Simulation summary

We ran DFT-r2SCAN on Sc$_{6}$NiIn$_{2}$ (P$\bar{6}$2m, no. 189) and found that its σ$_{abs}$/V for a small spherical nanoparticle in water at λ = 400–700 nm is 19 μm²/μm³ and its σ$_{abs}$/V for a small spherical nanoparticle in water at λ = 700–1350 nm is 6.3 μm²/μm³.
When LaNi$_{2}$Sn (Pmma, no. 51) is calculated with DFT-r2SCAN, the σ$_{abs}$/V for a small spherical nanoparticle in water at λ = 400–700 nm is 19 μm²/μm³ and the σ$_{abs}$/V for a small spherical nanoparticle in water at λ = 700–1350 nm is 6.4 μm²/μm³.